First-principles data

CdBeSe2 (I-42d) by DFT (r2SCAN) → highest thickness-shear piezoelectric coupling K² 0.2 %, maximum e_31,f of a clamped film 0.09 C/m², highest figure of merit for piezoelectric energy harvesting 0.1 GPa
half-Heusler ScAuSn by DFT (r2SCAN) → formation energy per atom -0.85 eV atom⁻¹
K4Ti2NH2OF15 (P1) by hybrid DFT (HSE06) → calculated bandgap 4.88 eV
K4SiS4 (#137) by r2SCAN+rVV10 → atomic volume 27.8 A^3/atom
Y2SbSe (#59) by r2SCAN+rVV10 → C11 130 GPa, C12 19.5 GPa, C13 71.2 GPa, C22 183 GPa, C23 19.1 GPa, C33 133 GPa
Eu2(CN2)Cl2 (#12) by r2SCAN and HSE06 → wavenumber ν̃ of the most intense IR line 2024 cm-1, I_IR of the strongest band 4037 km/mol, infrared intensity sum 5158 km/mol, highest infrared-active longitudinal optical mode frequency 2112 cm-1
AgMg2GaTe4 (#121), hole transport by HSE06 + SOC → max. power factor/τ (T = 300 K) 6.7 ×10¹⁰ W/(m K² s), max. power factor/τ (T = 600 K) 19 ×10¹⁰ W/(m K² s), max. power factor/τ (T = 900 K) 31 ×10¹⁰ W/(m K² s)
Co2NiCu (P4mm) by DFT (r2SCAN) → (ρλ)_max (worst transport axis) 9.62 ×10⁻¹⁶ Ω m², transport spin polarization P_t 56 %
SnNb4Se8 (C2/m) by r2SCAN+rVV10 → formation energy per atom -0.93 eV atom⁻¹
Ti4CrIn3 (#123) by DFT (r2SCAN) → CIELAB lightness L* 76, color coordinate a* 0.00, CIE 1976 b* coordinate 2, chroma C* 2
NASICON-type RbTi2(PO4)3 by DFT (r2SCAN) → formation energy per atom -2.79 eV atom⁻¹
Sc4OsCd3 (#123), Os-189 Moessbauer spectrometry by DFT (r2SCAN) → isomer shift δ at the Os site referred to the iridium-189 source -1.07 mm/s
CaAl2Si2-type BaMg2As2 (P-3m1) by r2SCAN with independent particles and HSE06's gap, where absorption reaches 1 per μm (remark: by direct transitions alone, 0.56 eV above the indirect gap) → photon energy at α = 1 × 10⁴ cm⁻¹ 2.23 eV
La2Au3Ga5 (Ibam) by DFT (r2SCAN) → optical dielectric constant (real part, 633 nm) -1.4, dielectric loss factor ε″ at 633 nm wavelength 19
K4IClBr2 (#82), +1.5% biaxial strain in the (001) plane by evGW0@r2SCAN → calculated direct gap E_g,dir 7.178 eV
Ca2BiInS5 (Cmc21), at 2 GPa by N12 → reciprocal of the direction-averaged inverse hole effective mass 0.655 mₑ
Sb2Te3 (#12), hole transport by r2SCAN + SOC (remark: The undoped crystal's own electrons and holes change the coefficient by 10 μV/K or more up to 10¹⁹ per cm³ at 600 K and up to 10²⁰ at 900 K, and the second set's often at heavier doping and lower temperature too. Those values, of which some even have their sign reversed, hang on the gap, and on giving electrons and holes the same relaxation time. r2SCAN usually makes a gap too narrow. HSE06 gives these bands a gap of 0.38 eV) → Seebeck coefficient (1e+18 cm⁻³ doping, 600 K) 24 μV K⁻¹, Seebeck coefficient (1e+19 cm⁻³ doping, 600 K) 266 μV K⁻¹, Seebeck coefficient (1e+20 cm⁻³ doping, 600 K) 178 μV K⁻¹, Seebeck coefficient (1e+21 cm⁻³ doping, 600 K) 66 μV K⁻¹
Fr2KMnF6 (#139) by r2SCAN+U → effective valence band density of states (300 K) 1e+21 cm⁻³, energy separation to the next valence band of the same spin 1.47 eV, ΔE to VB top of opposite spin 1.89 eV
Na2MgGeTe4 (#5) by r2SCAN+rVV10 → atomic volume 31.4 A^3/atom
CaPd6Sn4 (#187) by DFT (r2SCAN) → reflectance dip wavelength 660 nm, reflectance at the dip 52 %
BaSnF6 (01-12)/SiO2 (100) [I-42d] heterojunction by r2SCAN+rVV10 with HSE06 band edges → valence band discontinuity ΔE_v (positive if higher in BaSnF6) -0.873 eV, conduction band discontinuity ΔE_c (positive if higher in BaSnF6) -0.949 eV
GaV4S8 (#216) by DFT (PBE) → isotropic shear modulus 45.8 GPa, Young's modulus (isotropic average) 114 GPa, isotropic Poisson's ratio 0.245, C11 124 GPa, C12 49.4 GPa, C13 49.4 GPa
HgClI (P21/m) by HSE06+BSE → binding energy E_bind of the lowest momentum-direct exciton 0.558 eV
Ba4AsP (P4/mmm) by DFT (LDA) → atomic volume 35.8 A^3/atom